Calculated properties

* C<sub>16</sub>H<sub>16</sub>CuN<sub>4</sub>O<sub>8</sub> (P-1): r²SCAN+rVV10 field gradient Vzz (Cu) -16.1 ×10²¹ V/m², field gradient's asymmetry (Cu) 0.25, quadrupole coupling size (Cu) 85.7 MHz, highest NQR line (Cu) 43.3 MHz
* rutile manganese difluoride: revPBE (remark: the highest polar mode's) TO phonon at Γ 296 cm⁻¹
* Li3(NH)(NH2) (Pm): r2SCAN nearest neighbours (N–H) 1.02 Å, nearest neighbours (Li–N) 1.93 Å
* LaMg<sub>6</sub>Sc (P4/mmm): r2SCAN elastic constant (C11) 94.1 GPa, elastic constant (C12) 1.2 GPa, elastic constant (C13) 29.5 GPa, elastic constant (C33) 59.5 GPa, elastic constant (C44) 43.0 GPa, elastic constant (C66) 15.5 GPa
* AlIn<sub>3</sub>N<sub>7</sub>Sc<sub>3</sub> (R3m), neutral Al on the Sc site (site 3 of 3), 42-atom simulation cell: PBEsol computed widest gap near the Fermi level 1.094 eV, computed gap between filled and empty levels 1.094 eV
* Bi<sub>2</sub>CoO<sub>6</sub>Pd (P2<sub>1</sub>/c): r²SCAN+U shifted to the HSE06 gap refractive index at 589 nm (along c) 3.48, refractive index at 589 nm (along b) 3.54, refractive index at 589 nm (perpendicular to the bc plane) 3.64
* ZrRhSb (F-43m), at 300 K: r2SCAN median free path (heat carriers) 63 nm, median speed (heat carriers) 2.7 km/s, median lifetime (heat carriers) 18 ps
* CdCeCo (Cmcm): r2SCAN nearest neighbours (Ce–Co) 2.63 Å, nearest neighbours (Co–Cd) 2.69 Å
* Os2Si (Pbam): r2SCAN computed band gap 0.00 eV
* Ti3Ru2Zn (P4/mmm): r2SCAN shear modulus 96.5 GPa, Young's modulus 247 GPa, Poisson ratio 0.28, density 7.76 g/cm³, hydrostatic bulk modulus 184 GPa, universal anisotropy index 0.16
* Al<sub>3</sub>MnNb<sub>12</sub> (Pmmm): r2SCAN resistivity times mean free path along worst axis 17.3 ×10⁻¹⁶ Ω m², spin polarisation of current -16 %
* In<sub>2</sub>Pd<sub>3</sub>Sr (P6<sub>3</sub>/mmc): r2SCAN volume 21.2 Å³ per atom
* Tb2O2Se (P-3m1): r2SCAN electron mass (in the ab plane) 0.57 m_e, electron mass (along c) 0.79 m_e
* Li<sub>2</sub>CN<sub>2</sub> (101) [I4/mmm] grown on TiO<sub>2</sub> (100) [P4<sub>2</sub>/mnm], fit 2: r²SCAN+rVV10 work of separation 0.527 J/m², shortest distance across 1.92 Å, interface dipole -1.50 eV
* C<sub>2</sub>CuGaTi<sub>4</sub> (P-6m2): r2SCAN resistivity times mean free path along worst axis 33.4 ×10⁻¹⁶ Ω m², spin polarisation of current 16 %
* RbK2AgO2 (Pnnm): r2SCAN distance to the next valence band 0.00 eV
* Be<sub>2</sub>Fe<sub>3</sub>Gd (P6/mmm): r2SCAN net magnetic moment 0.21 μB per atom
* InRhSm<sub>4</sub> (F-43m): r²SCAN with the coupling to phonons Sommerfeld coefficient γ in r2SCAN 12.86 mJ/(mol K²)
* cadmium oxyorthosilicate (P-43m): r2SCAN volume 12.9 Å³ per atom
* IrSn on top of InP (001): r²SCAN with HSE06 band edges (remark: this method failed its lab check) electron barrier 0.31 eV, hole barrier 1.03 eV
* NiZn8Ga2 (C2/m): r2SCAN mean Bader charge (Ni) -0.46 e, mean Bader charge (Zn) 0.09 e, mean Bader charge (Ga) -0.12 e
* Mn<sub>5</sub>Si (Cmmm), at a pressure of 6 GPa: PBEsol (remark: without LO-TO splitting) highest zone-center phonon frequency 407 cm⁻¹
* 4H-SiC (P63mc), Ti on Si's site next to a vacancy of C: HSE06 (remark: shallow levels aren't counted) highest stable charge 2 e, lowest stable charge -2 e
* K2LiRuF6 (I4/mmm): r2SCAN formation energy -2.68 eV per atom